Calculated properties

thortveitite-type cadmium pyroarsenate (C2/m) by r²SCAN → density 5.34 g/cm³, energy above competing phases 0 meV/atom, cohesive energy 3.94 eV/atom
Cs2PdI6 (I4/mmm) by r²SCAN → density 4.91 g/cm³, energy above competing phases 14 meV/atom, cohesive energy 2.37 eV/atom
CsTl<sub>2</sub>SbF<sub>6</sub> (R3) by r2SCAN+rVV10 → density 6.30 g/cm³, energy above competing phases 62 meV/atom, cohesive energy 3.74 eV/atom
AuScGeTe<sub>3</sub> (Cm), non-spin-polarized by r2SCAN+rVV10 → density 6.87 g/cm³, cohesive energy 3.80 eV/atom
K<sub>2</sub>InTaSe<sub>4</sub> (I-42m) by r2SCAN+rVV10 → density 4.70 g/cm³, cohesive energy 4.01 eV/atom
Eu<sub>2</sub>OsH<sub>6</sub> (I4/mmm) by r²SCAN → density 6.87 g/cm³, energy above competing phases 147 meV/atom, cohesive energy 3.47 eV/atom, states at Fermi level 0.08 per eV per atom
LuCu<sub>5</sub>S<sub>4</sub> (P2/m) by r²SCAN → density 6.24 g/cm³, energy above competing phases 37 meV/atom, cohesive energy 4.28 eV/atom; vs experiment: LuCu5S4 (hexagonal Cu5RTe4 type): density = 5.77 g/cm³ (direct density measurement)
Cu2VPN4 (I-4) by r2SCAN+rVV10 → density 5.41 g/cm³, cohesive energy 4.97 eV/atom